{"compound": "Ca3Nb2O8", "space_group": "C2/m", "method": "vdW-DF-C09", "remark": "doubtful: it relaxed to a cell whose proportions differ from the given one's by over 8%", "unit-cell volume [Å³]": 365.1, "number of formula units Z": 2, "volume per atom [Å³]": 14.04}
{"compound": "hexagonal ZnSe", "method": "PET-MAD-S 1.6+D3(BJ) (machine-learned potential)", "unit cell volume [Å³]": 89.56, "number of atoms in the cell": 4}
{"compound": "CuAg3Si2Se6", "space_group": "P1", "method": "DFT-PBEsol", "volume of the unit cell [Å³]": 275.3, "number of atoms in the cell": 12, "volume per atom [Å³]": 22.94}
{"compound": "C40 VSi2", "method": "DFT (LDA)", "unit-cell volume (Z = 3) [Å³]": 109.7, "volume per atom [Å³]": 12.19}
{"compound": "La4Si2I3", "space_group": "P-3m1", "method": "r2SCAN+rVV10", "unit cell volume (9 atoms) [Å³]": 317.4, "volume per atom [Å³]": 35.27}
{"compound": "NbN2F4", "space_group": "P-1", "method": "rVV10", "volume of the conventional unit cell (7 atoms) [Å³]": 116.6, "volume per atom [Å³]": 16.65}
{"compound": "ordered As2Se0.25S1.25Te1.5", "space_group": "Pm", "method": "rev-vdW-DF2", "unit-cell volume [Å³]": 492.6, "number of atoms in the cell": 20}
{"compound": "CuCd2GaSe4", "space_group": "I-4", "method": "SevenNet-l3i5 (machine-learned potential)", "volume of the unit cell [Å³]": 417.4, "number of atoms in the cell": 16}
{"compound": "thiospinel CuIr2S4", "method": "r2SCAN+rVV10", "cell volume (Z = 8) [Å³]": 946.4, "volume per atom [Å³]": 16.90}
{"compound": "MgCd2Sc6Ga3", "space_group": "C2/m", "method": "MACE-MPA-0 (machine-learned potential)", "volume of the conventional unit cell [Å³]": 494.6, "number of atoms in the cell": 24}
{"compound": "HoNiSb", "space_group": "F-43m", "method": "HSEsol", "conventional cell volume [Å³]": 240.4, "number of formula units Z": 4}
{"compound": "ZrRh2Cu", "space_group": "Fm-3m", "method": "DFT-r2SCAN", "cell volume [Å³]": 240.3, "number of formula units Z": 4}
{"compound": "InAlP2", "space_group": "I-42d", "method": "HSE06+D3", "volume of the unit cell (16 atoms) [Å³]": 353.6}
{"compound": "AuLi4", "space_group": "I4/m", "method": "r2SCAN+SOC", "conventional cell volume (10 atoms) [Å³]": 157.9}
{"compound": "CaZn2As2", "space_group": "P4/nmm", "method": "SevenNet-0 (machine-learned potential)", "volume of the unit cell [Å³]": 206.2, "number of formula units Z": 2}
{"compound": "Ca3SnPb2Se6", "space_group": "C2/m", "method": "DFT-PBEsol", "unit-cell volume (24 atoms) [Å³]": 640.1}
{"compound": "Ca2Ag", "space_group": "I4/mcm", "method": "optPBE-vdW", "unit cell volume (12 atoms) [Å³]": 372.9, "volume per atom [Å³]": 31.07}
{"compound": "YFe7Co5", "space_group": "Imm2", "method": "DFT-r2SCAN", "unit cell volume (Z = 2) [Å³]": 332.3}
{"compound": "YAl2Ge2", "space_group": "P-3m1", "method": "PET-MAD-S 1.6 (machine-learned potential)", "volume of the conventional unit cell [Å³]": 103.7, "number of atoms in the cell": 5, "volume per atom [Å³]": 20.75}
{"compound": "Gd2AuAl6Si4", "space_group": "R-3m", "method": "DFT-r2SCAN", "conventional cell volume (hexagonal axes, 39 atoms) [Å³]": 772.2, "volume per atom [Å³]": 19.80}
{"compound": "rutile-type IrO2", "method": "r2SCAN+D3(BJ)", "cell volume (Z = 2) [Å³]": 63.28}
{"compound": "NaNbO2", "space_group": "P63/mmc", "method": "DFT-r2SCAN", "volume of the conventional unit cell [Å³]": 87.12, "number of atoms in the cell": 8}
{"compound": "AlB2", "space_group": "P6/mmm", "method": "DFT-PBEsol", "volume of the conventional unit cell [Å³]": 25.44, "number of formula units Z": 1}
{"compound": "Li2TeF6", "space_group": "P-31c", "method": "SevenNet-0 (machine-learned potential)", "volume of the unit cell [Å³]": 228.9, "number of atoms in the cell": 18, "volume per atom [Å³]": 12.72}
{"compound": "ZrTaGe2", "space_group": "Pmm2", "method": "MS2", "cell volume V [Å³]": 70.73, "number of formula units Z": 1}
{"compound": "SrAgIn2Sn", "space_group": "I4mm", "method": "DFT-PBEsol", "conventional cell volume [Å³]": 262.4, "number of atoms in the cell": 10}
{"compound": "Ca3PClBr2", "space_group": "P4/mmm", "method": "DFT-HSE06", "cell volume V (7 atoms) [Å³]": 197.7}
{"compound": "TiTa4N5", "space_group": "R-3m", "method": "DFT-r2SCAN", "cell volume V (hexagonal axes) [Å³]": 313.8, "number of formula units Z": 3}
{"compound": "ZrTi2Nb6", "space_group": "C2/m", "method": "DFT-HSE06", "cell volume V [Å³]": 328.0, "number of formula units Z": 2}
{"compound": "1T-HfS2", "space_group": "P-3m1", "method": "DFT (LDA)", "unit cell volume (Z = 1) [Å³]": 61.08}
{"compound": "CsAsO2", "space_group": "P3121", "method": "DFT-PBEsol", "unit cell volume (Z = 3) [Å³]": 254.9}
{"compound": "Ga4N3As", "space_group": "P3m1", "method": "optB86b-vdW", "unit-cell volume (8 atoms) [Å³]": 112.2}